Task: estimate the r2SCAN+rVV10 result for Ba2Sn2As2P (space group #12).
Answer: states at Fermi level with spin-orbit coupling 0.17 per eV per atom

Q: What does r2SCAN+rVV10 give for the Se–Sr exchange defect in SrSe3 (space group #113) (charge: 0) (remark: ends as another defect, in which an exchanged atom lies far from the site that it was given)?
A: The energy to exchange two nearby atoms is 2.45 eV.

Q: What does r²SCAN give for NiCu3 (space group #166)?
A: The reflectance (450 nm) is 59 %, the reflectance (550 nm) is 65 %, the reflectance (633 nm) is 68 % and the reflectance (650 nm) is 68 %.

Task: estimate the PBEsol+DMFT at 600 K, paramagnetic result for Ga2VO4 (space group Imma).
Answer: largest instantaneous local moment along one axis by DMFT 2.99 μB, paramagnet's largest lasting local moment along one axis by DMFT 2.90 μB and gap of the paramagnet by DMFT 0.41 eV

Q: What does r²SCAN give for a (001)-oriented Hf2Zr2C3 surface (space group #2) (16.8 Å film)?
A: The surface energy is 2.2 J/m².

Task: estimate the the study of doping limits (r2SCAN+rVV10, against HSE06's band edges) result for Ra2Ga2Se5 (space group #61).
Answer: p-type doping limit above the valence-band top -0.17 eV, n-type doping limit below the conduction-band bottom 0.17 eV and higher doping limit 0.17 eV

Q: What does r²SCAN give for YScIr (space group Pnma)?
A: The resistivity times mean free path along worst axis is 34.5 ×10⁻¹⁶ Ω m².

Q: What does r²SCAN give for Cu2Mg3(AsO4)3 (space group #15)?
A: The elastic constant (C11) is 242 GPa, the elastic constant (C12) is 82.4 GPa, the elastic constant (C13) is 72.3 GPa, the elastic constant (C22) is 203 GPa, the elastic constant (C23) is 68.3 GPa and the elastic constant (C33) is 185 GPa.